Simulation summary

Formula & Space group & Functional & Result \\
\hline
CdZn2S3 & Cc & Stillinger-Weber (force field) & Γ-point frequency of the computational cell's topmost phonon branch 464.1 cm-1 \\
Hf2Nb3V3S12 & P1 & r2SCAN & Γ-point frequency of the computational cell's topmost phonon branch 427.9 cm-1; formation energy referenced to the R-3 phases of HfNb₃S₆ and HfV₃S₆ 7.012 meV per atom \\